At the r2SCAN level, CaPd₄Pt₂ [#139] shows a states at the Fermi level of 0.96 per eV per atom.
At the r²SCAN with HSE06 band edges level, K on the Ba site (K_Ba) in stillwellite-type BaBPO₅ (remark: further charges may be stable) shows an emission width at 300 K (electron capture at charge 0) of 0.81 eV.
According to r²SCAN+U, Ga₂V₂O₇ [#15] has an elastic constant (C11) of 153 GPa, an elastic constant (C12) of 101 GPa, an elastic constant (C13) of 89.6 GPa, an elastic constant (C22) of 225 GPa, an elastic constant (C23) of 116 GPa and an elastic constant (C33) of 250 GPa.
According to SevenNet-0 (machine-learned potential), FeTe₅ [#65] (remark: doubtful: it relaxed to a cell whose proportions differ from the given one's by over 8%) has a volume of 29.4 Å³/atom.
At the r²SCAN with HSE06 band edges level, a Br vacancy (V_Br) in LiSr₂(CN₂)Br₃ [#227] (in the growth that favours it most) shows a formation energy with Fermi level at valence band top (charge +1) of -3.21 eV, a formation energy with Fermi level at valence band top (charge 0) of 0.81 eV and a formation energy with Fermi level at valence band top (charge -1) of 5.36 eV.
At the r²SCAN+rVV10 level, GaAl₃Sb₄ [#215] shows a shear modulus of 32.7 GPa, a Young's modulus of 82.3 GPa, a Poisson ratio of 0.26, a density of 4.56 g/cm³, a hydrostatic bulk modulus of 56.9 GPa and a universal anisotropy index of 0.46.
At the r²SCAN+rVV10 level, BaSc2Bi2O [P4/mmm] shows a mean Bader charge (Ba) of 1.32 e, a mean Bader charge (Sc) of 1.64 e, a mean Bader charge (Bi) of -1.56 e and a mean Bader charge (O) of -1.46 e.
According to r2SCAN, YBS₃ [#14] has an electrons per atom (filled shells, Y 4d) of 1.7, an electrons per atom (filled shells, B 2p) of 2.3, an electrons per atom (filled shells, S 3p) of 4.5 and a band centre from the valence band top (filled shells, S 3p) of -2.53 eV.
At the r²SCAN+U and HSE06 level, Ba₂FeInO₅ [#74] shows a strongest infrared line of 634 cm-1, a strongest infrared line's intensity of 931 km/mol, a total infrared intensity of 6446 km/mol and a highest polar longitudinal frequency of 770 cm-1.
At the r2SCAN level, scheelite-type YAsO₄ shows a lowest optical phonon at the zone centre (negative if imaginary) of 156.5 cm⁻¹.
According to r2SCAN, CaCePa₂O₈ [#119] has an energy above hull of 0.0 meV/atom, a cohesive energy of 7.30 eV/atom, a density of 8.16 g/cm³ and a formation energy with spin-orbit coupling of -3.860 eV/atom.
At the r²SCAN+rVV10 level, CaAu₂Bi₂ [#11] shows a formation energy of -0.39 eV/atom.